First-principles data

Calculations on monoclinic Cu2SiS3 ((001) plane strained biaxially by +1.5%) with r2SCAN yield a strain energy per atom of 4.253 meV per atom and an average in-plane stress (tensile positive) of 2.559 GPa.

With r2SCAN, we obtain for ZnCrTiS4 [Imma] a Vzz(Zn) of 0.54 ×10²¹ V/m², a ηQ(Zn) of 0.41, an abs(CQ) for Zn of 1.59 MHz, a highest zero-field quadrupole resonance frequency of the Zn nuclei of 0.462 MHz, a Vzz(Cr) of -0.52 ×10²¹ V/m² and a ηQ(Cr) of 0.47.